DFT results

| Formula | Space group | Theory | C44 [GPa] | Poisson's ratio (Hill) | Speed of sound (longitudinal, polycrystalline) [km/s] | Aggregate shear-wave velocity VS [km/s] | Debye temperature (elastic) [K] | measured |
|---|---|---|---|---|---|---|---|---|
| AgCuCdGeS₄ | I4̄, tetragonal | PET-MAD-S 1.6 (machine-learned potential) | 27.90 | 0.363 | 4.358 | 2.020 | 244.3 | - |
| Cd4SnS5 | I4/mmm | PET-MAD-S 1.6 (machine-learned potential) | 29.96 | 0.301 | 4.441 | 2.370 | 286.0 | - |
| HgCd3S3Te | P3m1 | Stillinger-Weber (force field) | 27.04 | 0.284 | 4.046 | 2.223 | 246.1 | - |
| RuCuAl | P3̄m1, trigonal | SevenNet-0 (machine-learned potential) | 23.66 | 0.387 | 5.273 | 2.266 | 323.7 | - |
| WO3 | P4/nmm | r2SCAN meta-GGA | 62.13 | 0.262 | 6.721 | 3.815 | 523.9 | WO3 (phase not stated): Debye temperature 380 K (1 to 55 K, calorimetric, heat capacity) |
| Mg₂Ti₃GaO₈ | R3̄m, rhombohedral | SevenNet-0 (machine-learned potential) | 51.87 | 0.345 | 7.344 | 3.569 | 535.0 | - |
| CaVMnP₂ | I4̄m2, tetragonal | PET-OMat-S (machine-learned potential) | 40.72 | 0.271 | 4.763 | 2.670 | 345.6 | - |
| Nb₂Zn | P4/nmm, tetragonal | PET-OMAD-S (machine-learned potential) | 8.44 | 0.440 | 4.309 | 1.411 | 187.3 | - |